Simulation summary

DD-r2SCANH predicts that Bi4 Ge1 Te7 (space group P3̄m1, trigonal) has a calculated largest eigenvalue gap in the neighborhood of the Fermi level of 0.865 eV and a calculated E_LUMO − E_HOMO of 0.865 eV. Experimentally, it has a band gap of 0.21 eV (electrical resistivity).
HSE predicts that Ga substituting for Ge in LiNbO3-type ZnGeO3 (space group R3c) (1 in 8) (remark: doubtful: the run may have ended in a false, metastable or unconverged electronic or spin state) has a calculated largest eigenvalue gap in the neighborhood of the Fermi level of 3.688 eV.
LDA predicts that antifluorite Mg2Ge (space group Fm-3m) has a calculated largest eigenvalue gap in the neighborhood of the Fermi level of 0.416 eV and a calculated E_LUMO − E_HOMO of 0.416 eV. In the lab, it shows a band gap of 0.54 eV (antifluorite, 298 K, indirect).
r2SCANh predicts that P_O in delafossite CuAlO₂ (space group R3̄m, rhombohedral) (1 in every 14 substituted) (remark: doubtful: the run may have ended in a false, metastable or unconverged electronic or spin state) has a calculated largest eigenvalue gap in the neighborhood of the Fermi level of 1.742 eV and a calculated E_LUMO − E_HOMO of 0.000 eV.
r²SCAN predicts that neutral V_Te in K1 Sc1 Se1 Te1 (space group R3m, rhombohedral) (calculated in a cell of 28 atoms) (remark: doubtful: the moment doesn't fit the electron count, so bands are partly filled on this k-mesh) has a calculated largest eigenvalue gap in the neighborhood of the Fermi level of 1.209 eV and a calculated E_LUMO − E_HOMO of 0.000 eV.
WC predicts that Te_P (next to 4 In) in ordered In₀.₅Ga₀.₅P (space group P4̄m2, tetragonal) (1 in every 12 substituted) has a calculated largest eigenvalue gap in the neighborhood of the Fermi level of 0.691 eV and a calculated E_LUMO − E_HOMO of 0.000 eV. Experimentally, undoped In0.5Ga0.5P (phase not stated) has a band gap of 1.86 eV (lattice-matched to GaAs; varies with ordering).
r2SCAN+rVV10 gives Ta_Ti in Fe2 O5 Ti1 (space group C2/c, monoclinic) (1 in every 4 substituted) a calculated largest eigenvalue gap in the neighborhood of the Fermi level of 1.517 eV and a calculated E_LUMO − E_HOMO of 0.000 eV. When undoped Fe2 O5 Ti1 (Cmcm) is measured, the band gap is 2.2 eV.
HSE gives neutral V_O (3-fold site) in Ca2 Mn1 O6 Sb1 (space group C2/m, monoclinic) (calculated in a cell of 40 atoms) (remark: not the ground state) a calculated largest eigenvalue gap in the neighborhood of the Fermi level of 1.528 eV, a calculated E_LUMO − E_HOMO of 1.528 eV, a net μ_spin per cell of 16 μB and a largest single-site spin moment (m_max) of 3.468 μB.
RS-DDH gives A-type Pm₂O₃ (remark: 4f levels left out) a calculated largest eigenvalue gap in the neighborhood of the Fermi level of 5.720 eV and a calculated E_LUMO − E_HOMO of 5.720 eV.
HSE predicts that N_O (site 1 of 3) in Fe1 O4 Se1 (space group Pmn2₁, orthorhombic) (doped with 12.5% nitrogen) (remark: not the ground state; doubtful) has a calculated largest eigenvalue gap in the neighborhood of the Fermi level of 1.689 eV.
HSE12s predicts that a neutral O interstitial in HfS2 (space group Fd-3m) (24-atom cell) has a calculated largest eigenvalue gap in the neighborhood of the Fermi level of 1.703 eV and a calculated E_LUMO − E_HOMO of 1.703 eV. Experimentally, undoped HfS2 (hexagonal) has a band gap of 2.0 eV (indirect).
GGA-PBEsol predicts that neutral V_Rb (12-fold site) in ordered Rb₁.₅Na₀.₅BeF₄ (space group P3̄m1, trigonal) (calculated in a cell of 28 atoms) has a calculated largest eigenvalue gap in the neighborhood of the Fermi level of 7.098 eV and a calculated E_LUMO − E_HOMO of 0.000 eV.
r2SCAN+rVV10 predicts that a neutral S-on-Se antisite in Pb4S2SeTe (space group C2) (32-atom cell) has a calculated largest eigenvalue gap in the neighborhood of the Fermi level of 0.555 eV and a calculated E_LUMO − E_HOMO of 0.555 eV.
r²SCAN gives As7 Ga6 In1 (space group R3m, rhombohedral) a calculated largest eigenvalue gap in the neighborhood of the Fermi level of 0.491 eV and a calculated E_LUMO − E_HOMO of 0.491 eV.
r2SCAN+D3(BJ)-ATM predicts that a sheet of SnBiSbTe4 has a calculated largest eigenvalue gap in the neighborhood of the Fermi level of 0.844 eV and a calculated E_LUMO − E_HOMO of 0.844 eV.
DD-r2SCANH predicts that a neutral O vacancy (site 1 of 5) in CrPO5 (space group Cc) (28-atom cell) has a calculated largest eigenvalue gap in the neighborhood of the Fermi level of 2.117 eV, a calculated E_LUMO − E_HOMO of 2.117 eV, a net μ_spin per cell of 6 μB and a largest single-site spin moment (m_max) of 2.407 μB.